Computed values

| Formula | Symmetry | Case | Theory | Result |
|---|---|---|---|---|
| C3H9ISn | P21/m | at 3 GPa | HSE06+D3(BJ) | lowest optical phonon at the zone centre (negative if imaginary) -157.3 cm⁻¹ |
| Fe-In compound Fe5In | P-3m1 | - | r2SCAN | lowest optical phonon at the zone centre (negative if imaginary) 135.8 cm⁻¹ |
| TiSi3C4 | Pmm2 | +1% equibiaxial strain in (001), other strain components zero | r²SCAN+D3(BJ)-ATM | lowest optical phonon at the zone centre (negative if imaginary) 207.7 cm⁻¹; mean electronic relative permittivity 9.198; long-wavelength refractive index (mean over directions) 3.033 |
| In | Cmcm | - | PBEsol | lowest optical phonon at the zone centre (negative if imaginary) 31.50 cm⁻¹ |
| Ga4BAs5 | R3m | [11-20] axis strained uniaxially by +1% | PBEsol | lowest optical phonon at the zone centre (negative if imaginary) 45.26 cm⁻¹ |
| SbAsO4 | I41/a | - | PBEsol | lowest optical phonon at the zone centre (negative if imaginary) -42.01 cm⁻¹; mean electronic relative permittivity 6.427; long-wavelength refractive index (mean over directions) 2.535; birefringence (extraordinary less ordinary index) -0.052 |
| CdHg2S2Se | Cmc21 | - | PET-OMAD-S (machine-learned potential) | lowest optical phonon at the zone centre (negative if imaginary) 22.85 cm⁻¹; mean lattice thermal conductivity at 300 K 0.750 W/(m K); mean lattice thermal conductivity at 300 K with a single isotope of each element 0.753 W/(m K) |
| Cu2CdSiS3Se | Cm | - | PBEsol | lowest optical phonon at the zone centre (negative if imaginary) 53.76 cm⁻¹ |
| Sc-Zn-Al compound Sc2ZnAl3 | R-3m | - | MACE-MPA-0 (machine-learned potential) | lowest optical phonon at the zone centre (negative if imaginary) 109.7 cm⁻¹ |
| manganese cobalt germanide (Mn2CoGe) | F-43m | -3% equibiaxial strain in (001), other strain components zero | PBEsol | lowest optical phonon at the zone centre (negative if imaginary) 240.0 cm⁻¹ |
| BaZnOSe | P63mc | at the lattice parameters of BaZnOS | PBEsol | lowest optical phonon at the zone centre (negative if imaginary) 55.45 cm⁻¹; mean electronic relative permittivity 5.681; long-wavelength refractive index (mean over directions) 2.384; birefringence (extraordinary less ordinary index) -0.284 |
| In3AlSb4 | Amm2 | - | PBEsol | lowest optical phonon at the zone centre (negative if imaginary) 30.06 cm⁻¹; mean lattice thermal conductivity at 300 K 9.396 W/(m K); mean lattice thermal conductivity at 300 K with a single isotope of each element 9.444 W/(m K) |
| V-Cr compound V3Cr5 | P4/mmm | - | PET-OMat-S (machine-learned potential) | lowest optical phonon at the zone centre (negative if imaginary) 78.17 cm⁻¹ |
| Ca-Sc-Ga compound CaScGa | P4/nmm | - | HSE06 | lowest optical phonon at the zone centre (negative if imaginary) 96.25 cm⁻¹ |
| B3 MgTe | - | +2% [001] uniaxial strain, lateral dimensions fixed | r2SCAN | lowest optical phonon at the zone centre (negative if imaginary) 230.0 cm⁻¹; mean electronic relative permittivity 4.949; long-wavelength refractive index (mean over directions) 2.225; birefringence (extraordinary less ordinary index) 0.008 |
| In3Al2P2Sb3 | R3m | - | r2SCAN | lowest optical phonon at the zone centre (negative if imaginary) 28.02 cm⁻¹ |